Within r²SCAN, N5Ti4 (space group C2/m) is found to have a total magnetic moment of 0.00 μB per formula unit.
lutetium oxide chloride (space group R-3m) was studied in r2SCAN+rVV10, where its total magnetic moment equals 0.00 μB per formula unit.